Calculated properties

Calculations on orthorhombic Ca4SSe3 [Pmmm] with r²SCAN yield a volume of the unit cell of 203.0 Å³ and a number of formula units Z of 1.
Calculations on cubic Sc3TiN4 [Pm-3m] with PET-OMat-S (machine-learned potential) yield a volume of the unit cell of 87.70 Å³ and a number of formula units Z of 1.
Calculations on TiNbGa2 [Pmmm] with PBE yield a volume of the unit cell of 65.21 Å³, a number of atoms in the cell of 4 and a volume per atom of 16.30 Å³.
Calculations on trigonal Ge2Ga2O5 [P-3m1] with LDA yield a volume of the unit cell (Z = 1) of 102.0 Å³.
With rev-vdW-DF2, we obtain for tetragonal Zr2GeAsTe2 [P-4m2] a volume of the unit cell of 131.6 Å³ and a number of formula units Z of 1.
With PBEsol, we obtain for tetragonal Pb2ZnSnTe4 [P4mm] a volume of the unit cell of 243.4 Å³ and a number of atoms in the cell of 8.
Calculations on tetragonal CsAuBr3 perovskite [I4/mmm] with r²SCAN yield a volume of the unit cell of 698.8 Å³ and a number of formula units Z of 4.
With r²SCAN, we obtain for hexagonal Ti4C3Bi [P63/mmc] a volume of the unit cell of 206.7 Å³, a number of formula units Z of 2 and a volume per atom of 12.92 Å³.
With r²SCAN+rVV10, we obtain for tetragonal LaSbSe [P4/nmm] a volume of the unit cell (Z = 2) of 167.2 Å³ and a volume per atom of 27.87 Å³.
With r²SCAN, we obtain for cubic ordered ThAs0.75P0.25 [Im-3m] a volume of the unit cell of 382.4 Å³ and a number of atoms in the cell of 16.
With WC, we obtain for half-Heusler ScNiBi a volume of the unit cell (Z = 4) of 234.7 Å³.
Calculations on tetragonal LaNi2As2 [I4/mmm] with PET-OMat-S (machine-learned potential) yield a volume of the unit cell of 174.1 Å³ and a number of atoms in the cell of 10.
Calculations on tetragonal La3O4I [P4/mmm] with r²SCAN yield a volume of the unit cell (Z = 1) of 168.6 Å³ and a volume per atom of 21.07 Å³.
With optB88-vdW, we obtain for rhombohedral La2CoNiSe6 [R-3] a volume of the unit cell (hexagonal axes) of 666.3 Å³, a number of formula units Z of 3 and a volume per atom of 22.21 Å³.
Calculations on rhombohedral NaTlS2 [R-3m] with PET-OMat-S (machine-learned potential) yield a volume of the unit cell (hexagonal axes, Z = 3) of 275.4 Å³.
With r²SCAN+D4, we obtain for tetragonal NaHSe [P4/nmm] a volume of the unit cell of 127.3 Å³, a number of formula units Z of 2 and a volume per atom of 21.22 Å³.
Calculations on Mg2ZrIn5 [C222] with vdW-DF2 yield a volume of the unit cell of 423.7 Å³, a number of formula units Z of 2 and a volume per atom of 26.48 Å³.
With PBEsol, we obtain for InAl3As4 [Amm2] a volume of the unit cell of 386.2 Å³, a number of atoms in the cell of 16 and a volume per atom of 24.13 Å³.
Calculations on C12H10N2S2 [P21] with r²SCAN+rVV10 yield a volume of the unit cell (Z = 2) of 559.0 Å³.
Calculations on triclinic BaSr3SnS5 [P1] with r²SCAN+rVV10 yield a volume of the unit cell of 280.8 Å³ and a number of formula units Z of 1.
Calculations on InGa2As3 [Imm2] with SevenNet-l3i5 (machine-learned potential) yield a volume of the unit cell (12 atoms) of 307.9 Å³.
With PBEsol, we obtain for BaMgO2 [P3121] a volume of the unit cell (12 atoms) of 200.5 Å³ and a volume per atom of 16.70 Å³.
Calculations on rhombohedral YSc3As4 [R-3m] with PET-OMAD-S (machine-learned potential) yield a volume of the unit cell (hexagonal axes, Z = 3) of 498.9 Å³ and a volume per atom of 20.79 Å³.
Calculations on cubic Sr2CoTaO6 [Fm-3m] with r²SCAN yield a volume of the unit cell (40 atoms) of 468.4 Å³.